Calculated properties

[DFT (PBEsol)] Pt2PdB (Cmcm), (100) surface, 8.4 Å film: density of states within about 0.2 eV of the Fermi level = 0.569 states/eV per atom
[BLYP] InLu₂Se (No. 166): density of states within about 0.2 eV of the Fermi level = 0.458 states/eV per atom, mean Fermi velocity = 5.110 10⁵ m/s
[BEEF-vdW] Y₄STe₅ (No. 12), constrained to the Sc₄STe₅ lattice: density of states within about 0.2 eV of the Fermi level = 0.310 states/eV per atom
[DFT (PBEsol)] Cd₂Ni₃Cu₃ (No. 47): density of states within about 0.2 eV of the Fermi level = 0.511 states/eV per atom, shear modulus (Hill average) = 59.51 GPa, Young's modulus (Hill average) = 158.3 GPa, Poisson's ratio (Hill average) = 0.331, longitudinal speed of sound in a polycrystal = 4.937 km/s, transverse speed of sound in a polycrystal = 2.484 km/s
[HSE06 hybrid DFT] PtAl (Pmmn): density of states within about 0.2 eV of the Fermi level = 0.270 states/eV per atom, mean Fermi velocity = 8.588 10⁵ m/s
[HISS+SOC] CuAgPt (No. 107): density of states within about 0.2 eV of the Fermi level = 0.261 states/eV per atom
[MS-PBEl] MoSi2-type Au₂Al: density of states within about 0.2 eV of the Fermi level = 0.236 states/eV per atom, mean Fermi velocity = 11.64 10⁵ m/s
[HSE06 hybrid DFT] AgMo₃ (No. 71): density of states within about 0.2 eV of the Fermi level = 0.639 states/eV per atom, mean Fermi velocity = 4.842 10⁵ m/s
[HSE06 hybrid DFT] AgCuNb (No. 194): density of states within about 0.2 eV of the Fermi level = 0.302 states/eV per atom
[OFR2] Au₄BaAs₂ (No. 12): density of states within about 0.2 eV of the Fermi level = 0.276 states/eV per atom
[DFT-LDA] BiSbAs₂ (No. 160): density of states within about 0.2 eV of the Fermi level = 0.194 states/eV per atom, shear modulus (Hill average) = 16.80 GPa, Young's modulus (Hill average) = 43.90 GPa, elastic constant C11 = 86.75 GPa, elastic constant C12 = 32.72 GPa, elastic constant C13 = 18.35 GPa
[HLE17] In₂Te (No. 63), at a pressure of 1 GPa: density of states within about 0.2 eV of the Fermi level = 0.349 states/eV per atom
[HSE06 hybrid DFT] Al₂Fe₇ (No. 164), +3.6% isotropic strain within the (0001) plane: density of states within about 0.2 eV of the Fermi level = 0.368 states/eV per atom, spin polarisation near the Fermi level = -36.28 %, largest spin moment on one atom = 3.129 μB, energy relative to the unstrained cell = 33.25 meV/atom, mean in-plane stress, positive in tension = 10.88 GPa
[MS-B86bl] AlCo₂Ta₂ (No. 127), +3% biaxial strain parallel to (001), zero out-of-plane strain (remark: doubtful: the k-mesh, or the interpolation on it, may be too coarse): density of states within about 0.2 eV of the Fermi level = 0.708 states/eV per atom
[optB88-vdW+U+SOC] ZnAgGd₂ (No. 123), -1% isotropic strain within the (001) plane: density of states within about 0.2 eV of the Fermi level = 0.734 states/eV per atom, largest spin moment on one atom = 6.983 μB, largest orbital moment on one atom, in size = 0.006 μB
[PBEsol+SOC] LuMn2Sn2 (I4/mmm) (remark: not the ground state): density of states within about 0.2 eV of the Fermi level = 0.985 states/eV per atom, largest spin moment on one atom = 3.379 μB, largest orbital moment on one atom, in size = 0.022 μB
[r2SCAN-L] Ir₆Ru₂Cr (No. 12), +0.8% isotropic strain within the (001) plane: density of states within about 0.2 eV of the Fermi level = 0.961 states/eV per atom
[r2SCAN+SOC] AlFe₂Si (No. 123): density of states within about 0.2 eV of the Fermi level = 0.834 states/eV per atom
[DFT (PBEsol)] AuNi₂Hf₂ (No. 127): density of states within about 0.2 eV of the Fermi level = 0.545 states/eV per atom
[HSE06 hybrid DFT] CrMo3Ru2 (R-3m), -2.4% biaxial strain in the (11-20) plane: density of states within about 0.2 eV of the Fermi level = 0.494 states/eV per atom, energy relative to the unstrained cell = 25.71 meV/atom, mean in-plane stress, positive in tension = -12.30 GPa
[TM] Cs2KVCl6 (Fm-3m) (remark: doubtful: the average over energy may be far from the value at the Fermi level itself, and can even change the other way): density of states within about 0.2 eV of the Fermi level = 0.777 states/eV per atom
[WC] ZnLaSi (No. 129), constrained to the LaZnAl lattice: density of states within about 0.2 eV of the Fermi level = 0.875 states/eV per atom
[DFT (PBEsol)] AlZn₂PdY₄ (No. 166): density of states within about 0.2 eV of the Fermi level = 0.626 states/eV per atom, shear modulus (Hill average) = 34.60 GPa, Young's modulus (Hill average) = 89.87 GPa, elastic constant C11 = 124.6 GPa, elastic constant C12 = 55.59 GPa, elastic constant C13 = 41.74 GPa
[revTPSS] inverse Heusler Fe2CoSi (F-43m): density of states within about 0.2 eV of the Fermi level = 0.342 states/eV per atom, mean Fermi velocity = 4.580 10⁵ m/s, spin polarisation near the Fermi level = 68.50 %, largest spin moment on one atom = 2.626 μB